Calculated properties

compound & space group & theory & 3d orbital population per Mn atom (occupied states) & DOS-weighted average of E − E$_{VBM}$ over occupied Mn 3d states [eV] & 5s orbital population per Te atom (occupied states) & DOS-weighted average of E − E$_{VBM}$ over occupied Te 5s states [eV] & 5p orbital population per Te atom (occupied states) & DOS-weighted average of E − E$_{VBM}$ over occupied Te 5p states [eV] \\
\hline
MnMgTe$_2$ & P$\bar{4}$m2 & r2SCAN+rVV10 & 5.4 & -2.55 & 1.8 & -10.20 & 5.2 & -1.73 \\